First-principles data

crystal, space group, method, remark, result
CsCl-type SiRu, -, AM05+SOC, -, unit-cell volume 24.53 Å³; number of atoms in the cell 2; volume per atom 12.26 Å³
NaLaSn2O6, I-42m, r2SCAN, doubtful, unit-cell volume 257.8 Å³; number of atoms in the cell 20
Sb2AlP2As, P3m1, PBE, -, cell volume V 186.0 Å³; number of atoms in the cell 6
ZnPb2Sn2Te5, Imm2, r2SCAN, -, unit-cell volume 640.2 Å³; number of formula units Z 2